Simulation summary

HSE06 + SOC gives holes in CaMgSn (Pnma, #62) a thermoelectric power (TEP) at 900 K with doping of 1e+18 per cubic centimetre of -44 μV K⁻¹, a thermoelectric power (TEP) at 900 K with doping of 1e+19 per cubic centimetre of -38 μV K⁻¹, a thermoelectric power (TEP) at 900 K with doping of 1e+20 per cubic centimetre of 19 μV K⁻¹ and a thermoelectric power (TEP) at 900 K with doping of 1e+21 per cubic centimetre of 66 μV K⁻¹. r2SCAN + SOC gives holes in Sr₂InGaO₅ (Cmc2₁, #36) a thermoelectric power (TEP) at 900 K with doping of 1e+18 per cubic centimetre of 823 μV K⁻¹, a thermoelectric power (TEP) at 900 K with doping of 1e+19 per cubic centimetre of 625 μV K⁻¹, a thermoelectric power (TEP) at 900 K with doping of 1e+20 per cubic centimetre of 426 μV K⁻¹ and a thermoelectric power (TEP) at 900 K with doping of 1e+21 per cubic centimetre of 229 μV K⁻¹.